ilmenite NaBiO3 by HSE → calculated band gap 2.69 eV; vs observed: band gap 2.6 eV